Simulation summary

## Ca2CoNi3Ge4 in P-4m2
DFT (r2SCAN) results
unit cell volume: 161.0 Å³
number of atoms in the cell: 10

## Ruddlesden-Popper Ba3Zr2S7 in P42/mnm
revPBE+D3 results
cell volume: 1252 Å³
number of atoms in the cell: 48

## Ag3PSe4 in Pmn21
DFT (r2SCAN) results
unit cell volume: 390.1 Å³
number of formula units Z: 2
volume per atom: 24.38 Å³

## Ti2Nb4C3 in P-3m1
hybrid DFT (HSE06) results
unit cell volume (Z = 1): 122.0 Å³
volume per atom: 13.55 Å³

## CdHg4S5 in Imm2
SevenNet-l3i5 (machine-learned potential) results
conventional cell volume: 539.1 Å³
number of formula units Z: 2
volume per atom: 26.96 Å³

## LuZnSn in F-43m
optB88-vdW results
unit cell volume (12 atoms): 278.5 Å³
volume per atom: 23.21 Å³

## Ca2MgO3 in P-3m1
mBEEF results
unit cell volume (6 atoms): 75.26 Å³

## ZnThN2 in Cm
hybrid DFT (HSE06) results
unit cell volume (Z = 2): 127.0 Å³
volume per atom: 15.87 Å³